r²SCAN predicts that Mg on Ga's site next to interstitial H in zinc-blende GaP (F-43m) has a transition level above valence band (0/-2) of 1.48 eV.

r2SCAN+U predicts that NaDyNiWO$_6$ (P2$_1$) (remark: 4f moments left out) has a log moment slope with log volume of 0.01 and a hydrostatic bulk modulus of 152 GPa.

r²SCAN gives La5Ir2Pt (Cmcm) a states at Fermi level with spin-orbit coupling of 0.62 per eV per atom and a cohesive energy with spin-orbit coupling of 5.38 eV/atom.

dielectric-dependent PBE0 predicts that amorphous Al$_{0.9}$Lu$_{0.1}$O$_{1.5}$ in contact with GaN (remark: a learned potential made the glass) has a calculated insulator gap of 6.84 eV.